Calculated properties

NdIr2 (Fd-3m) / AM05+U / unit cell volume: 437.8 Å³ / number of formula units Z: 8
aluminum tantalum oxide (AlTaO4) (Cmmm) / PBE0 / cell volume: 123.6 Å³ / number of atoms in the cell: 12
AgMg15Hf8O32 (Cm) / r2SCAN meta-GGA / unit cell volume: 1440 Å³ / number of formula units Z: 2
fcc Ir (Fm-3m) / MACE-MPA-0 (machine-learned potential) / unit cell volume: 57.37 Å³ / number of atoms in the cell: 4
Cs2KSbF6 (Fm-3m) / DFT (PBEsol) / cell volume (40 atoms): 842.2 Å³
scandium tungsten carbide (Sc2W2C3) (C2/m) / MACE-MPA-0 (machine-learned potential) / unit cell volume: 183.0 Å³ / number of atoms in the cell: 14
YIrO4 (P21/c) / r2SCAN meta-GGA / unit cell volume (Z = 8): 553.9 Å³
Ca-Au-Pd compound Ca2AuPd (P4/mmm) / DFT-LDA / cell volume: 83.04 Å³ / number of formula units Z: 1